r2SCAN + SOC predicts that free carriers (electrons) in tetragonal Ag3CuIn4Te8 in P-4 (remark: The undoped crystal's own electrons and holes change the coefficient by 10 μV/K or more up to 10¹⁸ per cm³ at 600 K and up to 10¹⁸ at 900 K, and the second set's often at heavier doping and lower temperature too. Those values hang on the gap, and on giving electrons and holes the same relaxation time. r2SCAN usually makes a gap too narrow. HSE06 gives these bands a gap of 0.77 eV) has a peak relaxation-time-normalized power factor at 300 K of 0.82 ×10¹⁰ W/(m K² s), a peak relaxation-time-normalized power factor at 600 K of 4.8 ×10¹⁰ W/(m K² s) and a peak relaxation-time-normalized power factor at 900 K of 14 ×10¹⁰ W/(m K² s). HSE06 + SOC gives free carriers (electrons) in triclinic C12H2AgBr2N4 in P-1 a peak relaxation-time-normalized power factor at 300 K of 6.3 ×10¹⁰ W/(m K² s), a peak relaxation-time-normalized power factor at 600 K of 6.2 ×10¹⁰ W/(m K² s) and a peak relaxation-time-normalized power factor at 900 K of 4.7 ×10¹⁰ W/(m K² s).